Simulation summary

CHGNet 0.3.0 (machine-learned potential) predicts that Sr2Ge in Pnma (remark: doubtful: it relaxed to a cell whose proportions differ from the given one's by over 8%) has a cell volume V of 417.6 Å³ and a number of atoms in the cell of 12.
DFT-PBEsol gives FePdSi4 in R-3m a cell volume V (hexagonal axes, 18 atoms) of 254.9 Å³.
DFT-PBEsol predicts that Pd5Ag4 in I4/mmm has a cell volume V of 276.6 Å³ and a number of formula units Z of 2.
DFT-r2SCAN predicts that Ba3Sr3AuIn2 in P-62m has a cell volume V (Z = 1) of 378.0 Å³.
DFT-r2SCAN gives Rb2TeO4 in P4_122 a cell volume V of 535.9 Å³, a number of atoms in the cell of 28 and a volume per atom of 19.14 Å³.
DFT (LDA) gives half-Heusler TiPtGe in F-43m a cell volume V (Z = 4) of 203.6 Å³.
DFT-r2SCAN gives Cs2PtI6 in Fm-3m a cell volume V of 1548 Å³ and a number of atoms in the cell of 36.
DFT-r2SCAN predicts that KBa2BiO in Cmcm has a cell volume V (Z = 4) of 648.8 Å³.
DFT-HSE06 gives In2GaAl2P3Sb2 in C2 a cell volume V (40 atoms) of 1028 Å³.
r2SCAN+rVV10 predicts that CoO(OH) in R3m has a cell volume V (hexagonal axes) of 91.20 Å³, a number of formula units Z of 3 and a volume per atom of 7.600 Å³.
rVV10 gives ordered InAlTe2.5S0.5 in Cm a cell volume V of 638.9 Å³, a number of atoms in the cell of 20 and a volume per atom of 31.95 Å³.
MACE-MPA-0 (machine-learned potential) gives RePd8 in I4/mmm a cell volume V of 273.9 Å³ and a number of atoms in the cell of 18.
DFT-HSE06 predicts that CsYTe2 in R-3m has a cell volume V (hexagonal axes) of 476.2 Å³ and a number of formula units Z of 3.
PET-MAD-S 1.6+D3(BJ) (machine-learned potential) predicts that CaFAt in P4/nmm has a cell volume V of 155.5 Å³, a number of atoms in the cell of 6 and a volume per atom of 25.91 Å³.
r2SCAN+D3(BJ) predicts that MgAu5As in P4/mmm has a cell volume V of 127.5 Å³ and a number of atoms in the cell of 7.
PET-OMAD-S (machine-learned potential) gives Zr3RuLiZn in I4/mmm a cell volume V of 421.2 Å³ and a number of atoms in the cell of 24.